Within r2SCAN, Ti4Os5Ge [C2/m] is found to have a volume of the conventional unit cell (Z = 2) of 288.6 Å³ and a volume per atom of 14.43 Å³.
Ba5Nb2O9(O2) [C2/c] was studied in r2SCAN, where its unit cell volume equals 1167 Å³, its number of atoms in the cell equals 72 and its volume per atom equals 16.21 Å³.
Within PBEsol, Ba3Ti2PbO9 [Cmmm] is found to have a unit-cell volume of 407.1 Å³ and a number of atoms in the cell of 30.
Co2PtNi [Pmmm] was studied in SevenNet-0 (machine-learned potential), where its volume of the conventional unit cell equals 48.56 Å³ and its number of formula units Z equals 1.
ordered GaSb0.2As0.8 [I-4m2] was studied in AM05, where its unit cell volume (20 atoms) equals 478.7 Å³.
L10 NiCu was studied in PBEsol, where its volume of the unit cell equals 21.60 Å³, its number of atoms in the cell equals 2 and its volume per atom equals 10.80 Å³.
Fe2SnGe [P4/mmm] was studied in LDA, where its unit cell volume equals 51.46 Å³, its number of formula units Z equals 1 and its volume per atom equals 12.86 Å³.
Within r2SCAN+U, SrCa3Cr4O8 [Pmm2] is found to have a unit cell volume of 213.8 Å³, a number of formula units Z of 1 and a volume per atom of 13.36 Å³.
NbMo4B5 [I4_1/a] was studied in r2SCAN, where its unit cell volume equals 840.0 Å³ and its number of formula units Z equals 8.
AgCuCoF6 [P4_2nm] was studied in PBE+U, where its cell volume V equals 233.5 Å³ and its number of atoms in the cell equals 18.
Ga8BiAs7 [F-43m] was studied in HSE06, where its unit cell volume (Z = 4) equals 1534 Å³ and its volume per atom equals 23.97 Å³.
SmCd2 [P6/mmm] was studied in r2SCAN, where its cell volume V (Z = 1) equals 75.39 Å³.